Calculated properties

Compound & Symmetry & Functional & Result \\
\hline
MgCuO2 & #11 & DFT-r2SCAN & conventional cell volume 157.3 Å³; number of atoms in the cell 16; volume per atom 9.833 Å³ \\
In2NAs & #160 & DFT-PBE & cell volume V (hexagonal axes, 12 atoms) 267.5 Å³ \\
magnesium monoxide & #225 & PBEsol+D3(BJ) & volume of the unit cell (Z = 4) 73.08 Å³ \\
Pb4Ga4GeS12 & #114 & MS2 & unit cell volume (Z = 2) 1003 Å³; volume per atom 23.87 Å³ \\
LiInI2 & #166 & r²SCAN+rVV10 & volume of the conventional unit cell (hexagonal axes) 400.9 Å³; number of atoms in the cell 12 \\
Ir2B & #225 & DFT-PBE & cell volume V 151.1 Å³; number of atoms in the cell 12 \\
NbRh & #123 & DFT-r2SCAN & cell volume 31.26 Å³; number of formula units Z 1 \\
zinc-blende CdTe & F-43m & DFT-r2SCAN & unit cell volume (8 atoms) 281.5 Å³ \\
Hg2SiTe4 & #1 & DFT-PBEsol & volume of the conventional unit cell (Z = 2) 463.6 Å³; volume per atom 33.12 Å³ \\
cubic spinel cadmium dichromium tetraoxide & - & rVV10 & conventional cell volume 659.1 Å³; number of formula units Z 8 \\
NbCoP & Pnma & MACE-MPA-0 (machine-learned potential) & unit-cell volume (12 atoms) 154.0 Å³ \\
TeSeO4 & #46 & DFT-r2SCAN & volume of the conventional unit cell 375.1 Å³; number of formula units Z 4 \\
potassium thioarsenite & #198 & DFT-HSE06 & volume of the conventional unit cell 847.3 Å³; number of atoms in the cell 28; volume per atom 30.26 Å³ \\
BaMg14Ga & #38 & DFT-r2SCAN & volume of the conventional unit cell (Z = 2) 775.3 Å³; volume per atom 24.23 Å³ \\
Ca2Fe2Ge2C & C2/m & DFT-PBEsol & unit cell volume 227.2 Å³; number of formula units Z 2 \\
Ga2NAs & P-4m2 & PBE+D3 & cell volume (Z = 1) 68.20 Å³ \\
ScAl3N4 & #215 & DFT-PBEsol & unit-cell volume 91.57 Å³; number of formula units Z 1 \\
MgZnCd2O4 & #6 & DFT-PBEsol & unit cell volume 111.3 Å³; number of formula units Z 1 \\
AgCuVSO3 & #1 & DFT-HSE06 & cell volume V (7 atoms) 113.8 Å³ \\
Cu8Cd4Sn3RuTe8Se8 & #44 & r²SCAN+rVV10 & volume of the unit cell (64 atoms) 1679 Å³ \\
Ta2AlC MAX phase & P63/mmc & PBEsol, at 300 K with vibrations, on the crystal relaxed again in that & unit cell volume 113.8 Å³; number of formula units Z 2 \\
wurtzite indium mononitride & - & SevenNet-0 (machine-learned potential) & unit-cell volume 64.31 Å³; number of atoms in the cell 4 \\
TiMoCo4Ag2 & P-4m2 & DFT-r2SCAN & unit-cell volume 103.6 Å³; number of formula units Z 1 \\
LiBiO3 & Pccn & r²SCANh & cell volume V (Z = 8) 462.8 Å³; volume per atom 11.57 Å³ \\